Simulation summary

With r2SCAN+rVV10, we obtain for KAs₂F₇ [#14] a mean electron effective mass of 3.10 m_e.
Calculations on YMgNO [#123] with DFT-PBEsol yield a mean electron effective mass of 0.24 m_e.
Calculations on Li₆NI₂F [#59] with DFT-r2SCAN yield a mean electron effective mass of 0.39 m_e.
Calculations on C₁₇H₁₆N₂ [#2] with r2SCAN+rVV10 yield a mean electron effective mass of 6.00 m_e.
Calculations on AgCdTeBr [R3m] with r2SCAN+rVV10 yield a mean electron effective mass of 0.16 m_e.
With DFT-r2SCAN, we obtain for SnMgCl₆ [#148] a mean electron effective mass of 0.78 m_e.
With HSE06+D3(BJ), we obtain for SbAsOS2 [Cmc21] a mean electron effective mass of 0.41 m_e.
Calculations on C₂H₅CdN₃O₅S [#2] with r2SCAN+rVV10 yield a mean electron effective mass of 12.00 m_e.
Calculations on InSr₂SbO₆ [#12] with DFT-r2SCAN yield a mean electron effective mass of 0.35 m_e.
With r2SCAN+rVV10, we obtain for LiTl2PaSe4 [P2/m] a mean electron effective mass of 3.80 m_e.
With DFT-r2SCAN, we obtain for PaLaSr₂O₆ [#14] a mean electron effective mass of 28.00 m_e.
Calculations on WMnBaO₆ [#149] with vdW-DF-C09 (remark: doubtful) yield a mean electron effective mass of 3.05 m_e.
Calculations on BeMnPaO5 [C2/c] with r2SCAN+U yield a mean electron effective mass of 4.00 m_e.
Calculations on Na3TiP3O9N [P1] with r2SCAN+U yield a mean electron effective mass of 48.00 m_e.
Calculations on SnGe₄Si [#156] with MGGAC yield a mean electron effective mass of 0.12 m_e.
With DFT-HSE06, we obtain for CoCuK₂H₆ [#164] a mean electron effective mass of 0.78 m_e.